{"formula": "BaGa12O19", "sg": "No. 186", "xc": "r2SCAN", "C_v(50 K) [J/(mol K)]": 67, "C_v(100 K) [J/(mol K)]": 218, "C_v(200 K) [J/(mol K)]": 461, "C_v(298 K) [J/(mol K)]": 595, "C_v(600 K) [J/(mol K)]": 736, "C_v(1000 K) [J/(mol K)]": 774}
{"formula": "Ca2Mg5Si8O22F2", "sg": "C2/m", "xc": "r2SCAN", "C_v(50 K) [J/(mol K)]": 47, "C_v(100 K) [J/(mol K)]": 199, "C_v(200 K) [J/(mol K)]": 472, "C_v(298 K) [J/(mol K)]": 636, "C_v(600 K) [J/(mol K)]": 846, "C_v(1000 K) [J/(mol K)]": 920}
{"formula": "La2SiO5", "sg": "No. 14", "xc": "r2SCAN", "C_v(50 K) [J/(mol K)]": 27.2, "C_v(100 K) [J/(mol K)]": 69.6, "C_v(200 K) [J/(mol K)]": 122.4, "C_v(298 K) [J/(mol K)]": 149.6, "C_v(600 K) [J/(mol K)]": 182.4, "C_v(1000 K) [J/(mol K)]": 192.8}
{"formula": "Li4As2O7", "sg": "No. 2", "xc": "r2SCAN", "C_v(50 K) [J/(mol K)]": 27, "C_v(100 K) [J/(mol K)]": 78, "C_v(200 K) [J/(mol K)]": 170, "C_v(298 K) [J/(mol K)]": 226, "C_v(600 K) [J/(mol K)]": 291, "C_v(1000 K) [J/(mol K)]": 311}
{"formula": "ordered CaSn0.75Ge0.25N2", "sg": "No. 166", "xc": "r2SCAN", "C_v(50 K) [J/(mol K)]": 9.6, "C_v(100 K) [J/(mol K)]": 31.6, "C_v(200 K) [J/(mol K)]": 63.2, "C_v(298 K) [J/(mol K)]": 79.2, "C_v(600 K) [J/(mol K)]": 93.6, "C_v(1000 K) [J/(mol K)]": 97.6}
{"formula": "wurtzite BeO", "observed": "heat capacity = 25.52 J/(mol K) (298 K)", "xc": "r2SCAN", "C_v(50 K) [J/(mol K)]": 0.2, "C_v(100 K) [J/(mol K)]": 2.6, "C_v(200 K) [J/(mol K)]": 13.8, "C_v(298 K) [J/(mol K)]": 25.0, "C_v(600 K) [J/(mol K)]": 41.0, "C_v(1000 K) [J/(mol K)]": 46.4}
{"formula": "ZnBeSe2", "sg": "I-42d", "xc": "r2SCAN", "C_v(50 K) [J/(mol K)]": 23.2, "C_v(100 K) [J/(mol K)]": 51.2, "C_v(200 K) [J/(mol K)]": 76.8, "C_v(298 K) [J/(mol K)]": 87.2, "C_v(600 K) [J/(mol K)]": 96.4, "C_v(1000 K) [J/(mol K)]": 98.4}
{"formula": "Sr2InMoO6", "sg": "No. 14", "xc": "r²SCAN+U", "C_v(50 K) [J/(mol K)]": 38, "C_v(100 K) [J/(mol K)]": 98, "C_v(200 K) [J/(mol K)]": 170, "C_v(298 K) [J/(mol K)]": 203, "C_v(600 K) [J/(mol K)]": 235, "C_v(1000 K) [J/(mol K)]": 244}